Simulation summary

[MACE-MPA-0+D3(BJ) (machine-learned potential)] Al4Te4BrClI2 [#1]: lowest zone-centre optic mode frequency (negative when imaginary) = 27.40 1/cm
[PBEsol] Cs2KWF6 [#225]: lowest zone-centre optic mode frequency (negative when imaginary) = -45.84 1/cm
[r²SCAN+D3(BJ)] CO2 [#136]: lowest zone-centre optic mode frequency (negative when imaginary) = 102.8 1/cm
[r2SCAN] AgAlS2 [#194]: lowest zone-centre optic mode frequency (negative when imaginary) = 17.54 1/cm, ⟨ε∞⟩ = 6.354, static refractive index n(0) averaged over directions = 2.521, birefringence n∥ − n⊥ relative to the optic axis = 0.248; vs measured: AgAlS2 (chalcopyrite, I-42d): refractive index = 2.3
[PBEsol] La2Ni2Ag [#127]: lowest zone-centre optic mode frequency (negative when imaginary) = 53.62 1/cm
[PBEsol] VCoGe [#194], biaxially strained by -0.8% in the (0001) plane: lowest zone-centre optic mode frequency (negative when imaginary) = 65.78 1/cm
[PET-OMat-S (machine-learned potential)] Y2ZnNi3 [R-3m]: lowest zone-centre optic mode frequency (negative when imaginary) = 84.02 1/cm
[r2SCAN] C38-type MnAlGe, biaxially strained by +1% in the (110) plane: lowest zone-centre optic mode frequency (negative when imaginary) = 119.9 1/cm
[HSE06] Cu2Sn3 [#164]: lowest zone-centre optic mode frequency (negative when imaginary) = 52.51 1/cm
[r2SCAN] Co2NiAl [P4/mmm], -1% uniaxial strain along [110]: lowest zone-centre optic mode frequency (negative when imaginary) = 182.8 1/cm
[HSE06] Mg2PtSn [#194]: lowest zone-centre optic mode frequency (negative when imaginary) = 55.51 1/cm
[HSE06] CuSn2 [Fm-3m]: lowest zone-centre optic mode frequency (negative when imaginary) = 107.5 1/cm
[PBEsol] ZnAg2TiS4 [#82]: lowest zone-centre optic mode frequency (negative when imaginary) = 34.84 1/cm, ⟨ε∞⟩ = 9.123, static refractive index n(0) averaged over directions = 3.020
[r2SCAN] MgLaAu2Zn2 [#164]: lowest zone-centre optic mode frequency (negative when imaginary) = 56.63 1/cm
[SevenNet-l3i5 (machine-learned potential)] YAu2In [#225], keeping the ZrAu2In lattice: lowest zone-centre optic mode frequency (negative when imaginary) = 64.36 1/cm
[PET-OMAD-S (machine-learned potential)] LiZnSeCl [R3m]: lowest zone-centre optic mode frequency (negative when imaginary) = 62.47 1/cm, orientation-averaged phonon thermal conductivity at 300 K = 7.508 W/m·K, basal-plane (⊥ c) lattice thermal conductivity at T = 300 K = 9.382 W/m·K, κph ∥ c at 300 K = 3.759 W/m·K, average lattice thermal conductivity of the isotopically pure crystal at 300 K = 7.765 W/m·K
[MACE-MPA-0 (machine-learned potential)] PdFeOTe [P4/nmm] (remark: doubtful: this method may have relaxed the cell to another structure than the given one): lowest zone-centre optic mode frequency (negative when imaginary) = 37.69 1/cm
[PBEsol] ordered Sc0.5Al0.5N [#123], biaxially strained by +2.4% in the (001) plane: lowest zone-centre optic mode frequency (negative when imaginary) = -55.67 1/cm
[MACE-MPA-0 (machine-learned potential)] full-Heusler TiFe2Ge: lowest zone-centre optic mode frequency (negative when imaginary) = 239.3 1/cm
[rVV10] HfSSe [P3m1], -1% biaxial strain in the (0001) plane: lowest zone-centre optic mode frequency (negative when imaginary) = 14.98 1/cm
[rVV10] V2Te [#129]: lowest zone-centre optic mode frequency (negative when imaginary) = 30.89 1/cm
[PET-OMAD-S (machine-learned potential)] V2Pd [#129]: lowest zone-centre optic mode frequency (negative when imaginary) = 91.31 1/cm
[r2SCAN] ordered In0.25Ga0.75As [#25]: lowest zone-centre optic mode frequency (negative when imaginary) = 58.70 1/cm
[PBEsol] NaO [#194]: lowest zone-centre optic mode frequency (negative when imaginary) = 99.77 1/cm, ⟨ε∞⟩ = 2.704, static refractive index n(0) averaged over directions = 1.644, birefringence n∥ − n⊥ relative to the optic axis = 0.172